Calculated properties

Al2CaP2 [No. 194]; PBEsol, with HSE06's band energies; acoustic phonons' share of the electrons' resistance, to the nearest 5%: 10 %; momentum relaxation time of electrons: 31 fs; electron mobility from full matrix elements, along the best axis: 200 cm²/(V s); size of the Seebeck coefficient with 10¹⁸ electrons per cm³, by that model: 480 μV/K; electrons' density-of-states mass on HSE06's bands: 1.42 mₑ; acoustic phonons' share of the holes' resistance, to the nearest 5%: 5 %